- Ta5TiCN5 (P3m1): r2SCAN+SOC V/N 10.7 A^3/atom
- Ta2Nb7 (#12), at 4 GPa: PET-OMAD-S (machine-learned potential) V/N 17.1 A^3/atom
- Rb2MgGeCl6 (#225): r2SCAN+rVV10 V/N 26.5 A^3/atom
- NbAu (#123): PET-OMat-S (machine-learned potential) V/N 17.8 A^3/atom
- CsZr2Ti3NbO13 (#2): r2SCANh V/N 17.3 A^3/atom
- Ca2LaTi2N5 (I4/mmm): r²SCAN V/N 14.5 A^3/atom
- Ba2VS4 (P21/m): PET-OMat-S (machine-learned potential) V/N 28.5 A^3/atom
- Ru12Al2Ga (#87): PET-OMat-S (machine-learned potential) V/N 13.9 A^3/atom